Simulation summary

[r2SCAN meta-GGA] MgCuAuIn (space group #216), 197Au Mössbauer effect: quadrupolar splitting for Au = 0.00 mm/s
[r2SCAN shifted to the HSE06 gap] CsRu(PO₄)₂ (space group #147): RI at 589 nm (polarization ⊥ c) = 2.48, c-axis refractive index at 589 nm = 2.27
[r2SCAN+rVV10 with HSE06 band edges] Pm-3m LaMg(111) on P-3m1 BaMg2Sb2(0001) (remark: this method failed a lab check: a barrier's change between two metals on one substrate): n-type Schottky barrier = 0.22 eV, p-type Schottky barrier = 0.94 eV
[HSE06+SOC] CaSn₄Se₅ (space group #71): undoped a-axis Seebeck coefficient at 300 K = 180 uV/K, undoped a-axis Seebeck coefficient at 600 K = 79 uV/K, undoped a-axis Seebeck coefficient at 900 K = 49 uV/K, undoped b-axis Seebeck coefficient at 300 K = 93 uV/K, undoped b-axis Seebeck coefficient at 600 K = 71 uV/K, undoped b-axis Seebeck coefficient at 900 K = 67 uV/K
[r2SCAN meta-GGA] Rb₂NaPbF₆ (space group #87): m*_DOS (electrons) = 2.4 m_0, CB effective density of states at 300 K = 9.5e+19 per cm³, hole effective mass = 7.4 m_0, mdh* = 6.8 m_0, Nv at 300 K = 4.4e+20 per cm³, E(VB) − E(VB−1) in the spin channel of the valence-band maximum = 2.92 eV
[r2SCAN with HSE06 band edges] tetracalcium trialuminate (space group #217), Ca interstitial (Caᵢ), growth conditions giving the lowest defect formation energy (remark: further charges may be stable): midgap formation energy = -1.03 eV
[r2SCAN+U] SrFe₂(SO₃)₄ (space group #10), 600 K: phononic part of the thermal conductivity = 1.8 W/(m K), phonon thermal conductivity of the isotopically pure crystal = 1.8 W/(m K), phonon thermal conductivity κph in grains of size 100 nm = 1.6 W/(m K), lattice thermal diffusivity αL = 0.65 mm²/s, volumetric heat capacity at constant volume = 2.69 MJ/(m³ K), heat-capacity-weighted anharmonic linewidth-to-frequency ratio in percent = 6.1
[r2SCAN+SOC] BiSb₇Te₁₂ (space group #12), valence-band holes (remark: The undoped crystal's own electrons and holes change the coefficient by 10 μV/K or more up to 10¹⁸ per cm³ at 300 K, up to 10¹⁹ at 600 K and up to 10²⁰ at 900 K, and the second set's often at heavier doping and lower temperature too. Those values hang on the gap, and on giving electrons and holes the same relaxation time. r2SCAN usually makes a gap too narrow. In the DFT code and without spin-orbit coupling, HSE06 gives these bands a gap of 0.48 eV): thermopower S with 1e+18 carriers/cm³ at 900 K = 49 uV/K, thermopower S with 1e+19 carriers/cm³ at 900 K = 77 uV/K, thermopower S with 1e+20 carriers/cm³ at 900 K = 180 uV/K, thermopower S with 1e+21 carriers/cm³ at 900 K = 73 uV/K